First-principles data

a dielectric-dependent hybrid + spin-orbit coupling predicts that a β-Al1.25In0.5Ga0.25O3/β-(Al0.125Ga0.875)2O3 heterostructure, coherently strained to (010)-oriented β-(Al0.125Ga0.875)2O3 (remark: this method failed a lab check: barrier for holes) has a hole barrier from the first layer into the second of -0.155 eV.
a dielectric-dependent hybrid + spin-orbit coupling gives Sr0.5Ca0.5TiO3/CaTiO3 on SrTiO3(001) a hole barrier from the first layer into the second of 0.164 eV, a calculated first layer's gap of 3.636 eV and a calculated second layer's gap of 3.834 eV.
a dielectric-dependent hybrid + spin-orbit coupling gives a β-Al1.25In0.5Ga0.25O3/β-(Al0.75In0.25)2O3 heterostructure, coherently strained to (−201)-oriented β-Ga2O3 (remark: this method failed a lab check: barrier for holes) a hole barrier from the first layer into the second of 0.142 eV.
a dielectric-dependent hybrid + spin-orbit coupling predicts that a LaAlO3/LaGaO3 heterostructure, coherently strained to (001)-oriented LaGaO3 has a hole barrier from the first layer into the second of 0.178 eV, a calculated first layer's gap of 5.358 eV and a calculated second layer's gap of 5.822 eV.